crystal & space group & system & method & remark & result \\
\hline
Sr2ZnGa3 & #8 & - & PET-OMat-S (machine-learned potential) & without LO-TO splitting & highest phonon wavenumber at q = 0 (without LO–TO splitting) 171 1/cm \\
Cs5SbO & #71 & - & r2SCAN+rVV10 & - & O quadrupolar coupling magnitude 1.13 MHz; position of the highest-frequency peak in the oxygen NQR spectrum 0.336 MHz \\
ZrTi3N4 & Pm-3m & - & r²SCAN & - & volume 10.2 Å3/atom \\
Rb2MnFeC6N6 & #225 & under uniaxial strain of +1% in the [111] direction & GGA-PBEsol & - & net magnetization 0.06 μB/atom \\
Ba6IrAg2Au & #14 & - & r²SCAN & - & plasma energy 1.50 eV; root-mean-square Fermi velocity 2.51 ×10⁵ m/s; ρ_0λ product 58.6 ×10⁻¹⁶ Ω m²; ω_p,min 1.35 eV; maximum plasma frequency 1.65 eV; product of bulk resistivity and mean free path (ρ_0λ) along the optimal axis 49.0 ×10⁻¹⁶ Ω m² \\
C2H4BrN3 & #14 & - & r2SCAN+rVV10 & - & elastic stiffness constant C11 26.1 GPa; elastic stiffness constant C12 17.3 GPa; elastic stiffness constant C13 15.1 GPa; elastic stiffness constant C22 20.1 GPa; elastic stiffness constant C23 10.7 GPa; elastic stiffness constant C33 32.0 GPa \\
Ta2Si & #164 & - & MACE-MPA-0 (machine-learned potential) & - & volume 16.9 Å3/atom \\
half-Heusler HfNiSn & #216 & - & r²SCAN & signs depend on the cell's orientation & piezoelectric matrix element e14 (stress-charge form) -0.06 C m⁻² \\
Cs6H5I & #12 & - & r2SCAN+rVV10 shifted to the HSE06 gap & - & refractive index n (λ → ∞) 1.70; ε_∞ 2.87; refractive index n (λ = 589 nm) 1.75; Δn(λ → ∞) 0.004; double refraction for 589 nm light 0.006; Abbe value 18 \\
LiPr2(CN2)2F3 & #15 & - & r²SCAN & - & E_f -2.06 eV per atom \\
CuNbO3 & P21/c & +1% biaxial strain in the (001) plane & GW (G0W0@r2SCAN) & - & E_onset (α = 10 μm⁻¹) 1.808 eV; optical reflectivity at a wavelength of 589 nm 34.41 %; refractive index n (λ = 589 nm) 3.551; extinction coefficient at 589 nm 0.972; refractive index n (λ = 193 nm) 2.232; extinction coefficient at 193 nm 1.493 \\
LiMgP & #186 & - & GGA-PBEsol & - & wavenumber of the lowest-lying optical phonon at the Brillouin zone centre (negative if imaginary) 127.8 1/cm; lattice thermal conductivity at 300 K, averaged over x, y and z 6.201 W/(m K); κ_L perpendicular to c at 300 K 6.175 W/(m K); lattice thermal conductivity parallel to c (300 K) 6.253 W/(m K); mean phonon thermal conductivity κ_ph at 300 K, excluding phonon-isotope scattering 6.271 W/(m K) \\
CsGeP & #186 & - & r2SCAN+rVV10 shifted to the HSE06 gap & - & theoretical absorption onset energy minus bandgap 0.39 eV; direct absorption onset at α = 10 μm⁻¹ 2.25 eV; direct absorption coefficient at 589 nm 7.4 per μm; ideal solar conversion efficiency of a 0.5 micron thick PV cell without phonon-assisted absorption 17.8 % \\
AlGaSb2 (001)/WSi2 interface & - & - & r²SCAN & - & areal energy density of the interface 2.20 J/m^2 \\
Nb4C3N & #13 & - & r²SCAN & - & volume 11.2 Å3/atom \\
V4CSe5 & #12 & - & r²SCAN & - & shear modulus G 32.8 GPa; elastic modulus 75.0 GPa; Poisson's ratio ν 0.14; mass density 5.66 g/cm³; bulk modulus B 24.1 GPa; universal anisotropy index A^U 2.3 \\
BaRhIrSb2 & #119 & - & r2SCAN+rVV10 & - & reflectance at 450 nm 37 %; reflectance at 550 nm 40 %; reflectance at 633 nm 48 %; reflectance at 650 nm 50 % \\
Fe6Rh3N & R-3m & - & r²SCAN & - & Fermi-level density of states 0.68 per eV per atom \\
Ba2CuAu3As4 & #115 & - & r²SCAN & - & V_zz(Ba) -0.86 ×10²¹ V/m²; η_Q(Ba) 0.41; Ba quadrupolar coupling magnitude 4.89 MHz; position of the highest-frequency peak in the barium NQR spectrum 2.51 MHz; V_zz(Cu) 0.83 ×10²¹ V/m²; η_Q(Cu) 0.00 \\
Sc3ZnC & #221 & - & r²SCAN & - & unit cell dimension a 4.494 Å; mass density 3.882 g/cm³; average nearest-neighbor distance 2.433 Å \\
Li2Sc2Pd2PbSn & P-4m2 & - & r2SCAN shifted to the HSE06 gap & - & theoretical absorption onset energy minus bandgap 0.56 eV; direct absorption onset at α = 10 μm⁻¹ 1.13 eV; direct absorption coefficient at 589 nm 40 per μm; ideal solar conversion efficiency of a 0.5 micron thick PV cell without phonon-assisted absorption 11.1 % \\
Sc4Pd5In & #123 & - & GGA-PBEsol & - & volume 17.4 Å3/atom \\
Pm6NiSi2S14 & P3 & - & r²SCAN & - & spin splitting between the valence band edges 0.18 eV; onset of opposite-spin states above the bottom of the conduction band 0.39 eV \\
ZrCuSiP & #129 & - & r²SCAN & - & Im ε_inter at ħω = 0.5 eV 33; Im ε_inter at ħω = 0.75 eV 33; Im ε_inter at ħω = 1 eV 25; Im ε_inter at ħω = 1.25 eV 20; Im ε_inter at ħω = 1.5 eV 20; Im ε_inter at ħω = 2 eV 20 \\
Fe2O3 & Pna21 & (010) surface, ending in O over half a plane of O and Fe & r2SCAN+U & - & μ_loc (topmost Fe atoms) 3.64 μ_B \\
CGa4Br6O & #160 & at 1 GPa & PET-MAD-S 1.6+D3(BJ) (machine-learned potential) & - & volume 27.4 Å3/atom \\
monoclinic ZrO2 & - & pair made of substitutional strontium on the zirconium site and substitutional tantalum on the zirconium site & PBE0 & the host may rearrange around Sr_Zr–Ta_Zr(+1); the host may rearrange around Sr_Zr(0) & binding energy (Sr_Zr⁰ + Ta_Zr⁺¹ ⇌ (Sr_Zr-Ta_Zr)⁺¹, isolated defects minus complex) 0.08 eV \\
Y4AsTe2Se & #10 & - & r2SCAN+rVV10 & - & average atomic basin volume of yttrium from Bader analysis 16.5 Å3; average atomic basin volume of arsenic from Bader analysis 33.7 Å3; average atomic basin volume of tellurium from Bader analysis 40.0 Å3; average atomic basin volume of selenium from Bader analysis 32.1 Å3 \\
Ni2CrS4 & #74 & - & r²SCAN & - & V_zz(Cr) 1.04 ×10²¹ V/m²; η_Q(Cr) 0.72; Cr quadrupolar coupling magnitude 3.77 MHz; position of the highest-frequency peak in the chromium NQR spectrum 2.04 MHz \\
ZrTaO4 & #14 & (001) surface, 7.9-Å-thick slab & GGA-PBEsol & - & density of states within about 0.2 eV of the Fermi energy 0.396 states/eV per atom \\
Be2ZnCdS4 & #7 & keeping the Be2ZnCdSe4 lattice & HSE & - & wavenumber of the lowest-lying optical phonon at the Brillouin zone centre (negative if imaginary) 69.21 1/cm \\
La3ScO6 & #148 & (21-34) surface, outermost layer LaO, subsurface LaO and O, from the bulk band edges & HSE & - & surface ionization energy 5.38 eV \\